Simulation summary

| crystal | space group | theory | result |
|---|---|---|---|
| BaCu2Zn3 | P6/mmm | DFT-r2SCAN | Ba 5p PDOS per atom integrated over occupied states 6.0; EF-referenced center of mass of the occupied Ba 5p partial DOS -13.42 eV; Cu 3d PDOS per atom integrated over occupied states 9.8; EF-referenced center of mass of the occupied Cu 3d partial DOS -3.07 eV; Zn 3d PDOS per atom integrated over occupied states 10; EF-referenced center of mass of the occupied Zn 3d partial DOS -7.45 eV |
| Ba2Zn2SnSi | No. 187 | DFT-r2SCAN | Ba 5p PDOS per atom integrated over occupied states 6.0; EF-referenced center of mass of the occupied Ba 5p partial DOS -13.87 eV; Zn 3d PDOS per atom integrated over occupied states 10; EF-referenced center of mass of the occupied Zn 3d partial DOS -7.48 eV; Sn 5s PDOS per atom integrated over occupied states 1.7; EF-referenced center of mass of the occupied Sn 5s partial DOS -7.26 eV |
| Rb2Mn(SeO4)2·6H2O | P21/c | r2SCAN+U | Rb 4p PDOS per atom integrated over occupied states 6.0; rubidium 4p band centre (filled states only, valence band top at zero) -9.72 eV; Mn 3d PDOS per atom integrated over occupied states 5.2; manganese 3d band centre (filled states only, valence band top at zero) -1.92 eV; H 1s PDOS per atom integrated over occupied states 0.4; hydrogen 1s band centre (filled states only, valence band top at zero) -8.15 eV |
| FeScO3 | No. 194 | r2SCAN+U | Fe 3d PDOS per atom integrated over occupied states 5.7; iron 3d band centre (filled states only, valence band top at zero) -5.78 eV; Sc 3d PDOS per atom integrated over occupied states 1.1; scandium 3d band centre (filled states only, valence band top at zero) -3.02 eV; O 2p PDOS per atom integrated over occupied states 5.1; oxygen 2p band centre (filled states only, valence band top at zero) -2.82 eV |
| La2Pd5Cu5 | No. 47 | DFT-r2SCAN | La 5d PDOS per atom integrated over occupied states 2.0; EF-referenced center of mass of the occupied La 5d partial DOS -3.05 eV; La 4f PDOS per atom integrated over occupied states 0.2; EF-referenced center of mass of the occupied La 4f partial DOS -2.35 eV; Pd 4d PDOS per atom integrated over occupied states 9.4; EF-referenced center of mass of the occupied Pd 4d partial DOS -3.07 eV |
| La4Ce3AcN8 | No. 166 | DFT-r2SCAN | Ce 4f PDOS per atom integrated over occupied states 1.0; EF-referenced center of mass of the occupied Ce 4f partial DOS -0.91 eV; Ac 6d PDOS per atom integrated over occupied states 1.4; EF-referenced center of mass of the occupied Ac 6d partial DOS -2.44 eV; Ac 5f PDOS per atom integrated over occupied states 0.4; EF-referenced center of mass of the occupied Ac 5f partial DOS -2.40 eV |
| PuCl3 | No. 176 | r2SCAN+U | Pu 6d PDOS per atom integrated over occupied states 1.8; Pu 5f PDOS per atom integrated over occupied states 5.2; plutonium 5f band centre (filled states only, valence band top at zero) -0.89 eV; Cl 3p PDOS per atom integrated over occupied states 5.3; chlorine 3p band centre (filled states only, valence band top at zero) -2.82 eV |
| YHfAu4 | No. 123 | DFT-r2SCAN | Y 4d PDOS per atom integrated over occupied states 2.3; EF-referenced center of mass of the occupied Y 4d partial DOS -3.04 eV; Hf 5d PDOS per atom integrated over occupied states 3.1; EF-referenced center of mass of the occupied Hf 5d partial DOS -3.29 eV; Au 5d PDOS per atom integrated over occupied states 9.6; EF-referenced center of mass of the occupied Au 5d partial DOS -5.20 eV |
| KHgAsO4 | I-4 | DFT-r2SCAN | K 3p PDOS per atom integrated over occupied states 6.0; potassium 3p band centre (filled states only, valence band top at zero) -11.07 eV; Hg 5d PDOS per atom integrated over occupied states 9.9; mercury 5d band centre (filled states only, valence band top at zero) -4.46 eV; As 4s PDOS per atom integrated over occupied states 0.5; arsenic 4s band centre (filled states only, valence band top at zero) -8.11 eV |
| Y6PtZn5 | No. 65 | DFT-r2SCAN | Y 4d PDOS per atom integrated over occupied states 2.4; EF-referenced center of mass of the occupied Y 4d partial DOS -1.98 eV; Pt 5d PDOS per atom integrated over occupied states 9.0; EF-referenced center of mass of the occupied Pt 5d partial DOS -3.55 eV; Zn 3d PDOS per atom integrated over occupied states 9.9; EF-referenced center of mass of the occupied Zn 3d partial DOS -7.27 eV |
| ZrZnGaAl | Pmmm | DFT-r2SCAN | Ga 4p PDOS per atom integrated over occupied states 2.4; EF-referenced center of mass of the occupied Ga 4p partial DOS -3.63 eV; Al 3p PDOS per atom integrated over occupied states 2.3; EF-referenced center of mass of the occupied Al 3p partial DOS -3.79 eV |
| TiMo2Se2S4 | No. 156 | r2SCAN+rVV10 | S 3p PDOS per atom integrated over occupied states 4.3; EF-referenced center of mass of the occupied S 3p partial DOS -3.91 eV |
| V9O17 | No. 1 | r2SCAN+U | V 3d PDOS per atom integrated over occupied states 3.0; vanadium 3d band centre (filled states only, valence band top at zero) -3.76 eV; O 2p PDOS per atom integrated over occupied states 4.9; oxygen 2p band centre (filled states only, valence band top at zero) -4.64 eV |
| Mg2Pd2Ga3 | C2/m | DFT-r2SCAN | Pd 4d PDOS per atom integrated over occupied states 9.4; EF-referenced center of mass of the occupied Pd 4d partial DOS -3.91 eV; Ga 4s PDOS per atom integrated over occupied states 1.2; EF-referenced center of mass of the occupied Ga 4s partial DOS -6.70 eV; Ga 4p PDOS per atom integrated over occupied states 2.5; EF-referenced center of mass of the occupied Ga 4p partial DOS -3.50 eV |
| Cu5GaGe | No. 63 | DFT-r2SCAN | Cu 3d PDOS per atom integrated over occupied states 9.7; EF-referenced center of mass of the occupied Cu 3d partial DOS -3.37 eV; Ga 4s PDOS per atom integrated over occupied states 1.3; EF-referenced center of mass of the occupied Ga 4s partial DOS -7.17 eV; Ga 4p PDOS per atom integrated over occupied states 2.7; EF-referenced center of mass of the occupied Ga 4p partial DOS -4.00 eV |
| Mg7Ga2Al2 | No. 2 | DFT-r2SCAN | Ga 4s PDOS per atom integrated over occupied states 1.5; EF-referenced center of mass of the occupied Ga 4s partial DOS -6.58 eV; Ga 4p PDOS per atom integrated over occupied states 3.4; EF-referenced center of mass of the occupied Ga 4p partial DOS -2.71 eV; Al 3p PDOS per atom integrated over occupied states 3.3; EF-referenced center of mass of the occupied Al 3p partial DOS -2.74 eV |
| BaPt2Ga4 | No. 71 | DFT-r2SCAN | Ba 5p PDOS per atom integrated over occupied states 5.9; EF-referenced center of mass of the occupied Ba 5p partial DOS -13.21 eV; Pt 5d PDOS per atom integrated over occupied states 9.0; EF-referenced center of mass of the occupied Pt 5d partial DOS -3.32 eV; Ga 4s PDOS per atom integrated over occupied states 1.2; EF-referenced center of mass of the occupied Ga 4s partial DOS -6.49 eV |
| CuZnCr4Te8 | No. 216 | r2SCAN+rVV10 | Cu 3d PDOS per atom integrated over occupied states 9.8; EF-referenced center of mass of the occupied Cu 3d partial DOS -2.42 eV; Zn 3d PDOS per atom integrated over occupied states 10; EF-referenced center of mass of the occupied Zn 3d partial DOS -7.47 eV; Cr 3d PDOS per atom integrated over occupied states 4.9; EF-referenced center of mass of the occupied Cr 3d partial DOS -2.16 eV |
| LuWO4 | No. 13 | r2SCAN+U | Lu 5d PDOS per atom integrated over occupied states 1.1; lutetium 5d band centre (filled states only, valence band top at zero) -5.40 eV; Lu 4f PDOS per atom integrated over occupied states 14; lutetium 4f band centre (filled states only, valence band top at zero) -3.85 eV; W 5d PDOS per atom integrated over occupied states 3.3; tungsten 5d band centre (filled states only, valence band top at zero) -5.47 eV |
| AuSn2 | No. 166 | DFT-r2SCAN | Au 5d PDOS per atom integrated over occupied states 9.6; EF-referenced center of mass of the occupied Au 5d partial DOS -5.28 eV; Sn 5s PDOS per atom integrated over occupied states 1.7; EF-referenced center of mass of the occupied Sn 5s partial DOS -6.96 eV; Sn 5p PDOS per atom integrated over occupied states 2.5; EF-referenced center of mass of the occupied Sn 5p partial DOS -3.54 eV |
| FeNi2 | No. 141 | DFT-r2SCAN | Fe 3d PDOS per atom integrated over occupied states 6.6; EF-referenced center of mass of the occupied Fe 3d partial DOS -3.44 eV; Ni 3d PDOS per atom integrated over occupied states 8.8; EF-referenced center of mass of the occupied Ni 3d partial DOS -2.49 eV |
| Fr4P2S6 | No. 12 | r2SCAN+rVV10 | P 3p PDOS per atom integrated over occupied states 2.9; S 3p PDOS per atom integrated over occupied states 4.9; sulfur 3p band centre (filled states only, valence band top at zero) -1.63 eV |
| AgCuAl2S4 | No. 121 | DFT-r2SCAN | Ag 4d PDOS per atom integrated over occupied states 9.8; silver 4d band centre (filled states only, valence band top at zero) -3.51 eV; Cu 3d PDOS per atom integrated over occupied states 9.8; copper 3d band centre (filled states only, valence band top at zero) -1.39 eV; Al 3p PDOS per atom integrated over occupied states 1.6; S 3p PDOS per atom integrated over occupied states 4.9 |
| inverse perovskite Sc3InN | - | DFT-r2SCAN | N 2p PDOS per atom integrated over occupied states 4.2; EF-referenced center of mass of the occupied N 2p partial DOS -4.52 eV |
| Ba2Ni2Ag | No. 71 | DFT-r2SCAN | Ba 5p PDOS per atom integrated over occupied states 6.0; EF-referenced center of mass of the occupied Ba 5p partial DOS -13.95 eV; Ni 3d PDOS per atom integrated over occupied states 9.1; EF-referenced center of mass of the occupied Ni 3d partial DOS -1.19 eV; Ag 4d PDOS per atom integrated over occupied states 9.8; EF-referenced center of mass of the occupied Ag 4d partial DOS -5.08 eV |
| C8H6N6NiZn | No. 15 | r2SCAN+rVV10 | Zn 3d PDOS per atom integrated over occupied states 9.9; zinc 3d band centre (filled states only, valence band top at zero) -5.45 eV; Ni 3d PDOS per atom integrated over occupied states 8.6; nickel 3d band centre (filled states only, valence band top at zero) -1.59 eV; C 2p PDOS per atom integrated over occupied states 2.6; carbon 2p band centre (filled states only, valence band top at zero) -4.60 eV |
| Ca3In2Ga4 | No. 12 | DFT-r2SCAN | In 5s PDOS per atom integrated over occupied states 1.1; EF-referenced center of mass of the occupied In 5s partial DOS -6.21 eV; In 5p PDOS per atom integrated over occupied states 2.4; EF-referenced center of mass of the occupied In 5p partial DOS -2.94 eV; Ga 4s PDOS per atom integrated over occupied states 1.2; EF-referenced center of mass of the occupied Ga 4s partial DOS -6.71 eV |
| Cd2Ge7O16 | No. 117 | DFT-r2SCAN | O 2p PDOS per atom integrated over occupied states 5.0; oxygen 2p band centre (filled states only, valence band top at zero) -2.41 eV |
| NaBi(CO3)2 | No. 26 | DFT-r2SCAN | Bi 6s PDOS per atom integrated over occupied states 1.9; bismuth 6s band centre (filled states only, valence band top at zero) -8.31 eV; Bi 6p PDOS per atom integrated over occupied states 1.2; bismuth 6p band centre (filled states only, valence band top at zero) -4.14 eV; C 2p PDOS per atom integrated over occupied states 1.4; carbon 2p band centre (filled states only, valence band top at zero) -5.81 eV |
| Zr4BiSb | No. 107 | DFT-r2SCAN | Zr 4d PDOS per atom integrated over occupied states 3.2; EF-referenced center of mass of the occupied Zr 4d partial DOS -1.75 eV; Bi 6s PDOS per atom integrated over occupied states 1.5; EF-referenced center of mass of the occupied Bi 6s partial DOS -11.95 eV; Bi 6p PDOS per atom integrated over occupied states 3.6; EF-referenced center of mass of the occupied Bi 6p partial DOS -3.67 eV |
| EuPdAt4O12 | No. 5 | DFT-r2SCAN | Eu 5d PDOS per atom integrated over occupied states 0.8; EF-referenced center of mass of the occupied Eu 5d partial DOS -5.57 eV; Eu 4f PDOS per atom integrated over occupied states 6.6; EF-referenced center of mass of the occupied Eu 4f partial DOS -0.40 eV; Pd 4d PDOS per atom integrated over occupied states 8.5; EF-referenced center of mass of the occupied Pd 4d partial DOS -3.40 eV |
| Sc12MgCo5 | No. 71 | DFT-r2SCAN | Sc 3d PDOS per atom integrated over occupied states 1.9; EF-referenced center of mass of the occupied Sc 3d partial DOS -1.36 eV; Co 3d PDOS per atom integrated over occupied states 8.0; EF-referenced center of mass of the occupied Co 3d partial DOS -1.91 eV |